DFT results

MnRhIr4 (C2/m) by DFT (r2SCAN) → distance to the convex hull 24 meV atom⁻¹, crystal binding energy relative to isolated atoms 6.35 eV per atom, electronic density of states at the Fermi level N(EF) 0.87 per eV per atom, bare Sommerfeld coefficient 12.36 mJ/(mol K²), density ρ 18.37 g/cc, DFT+SOC formation energy -0.163 eV per atom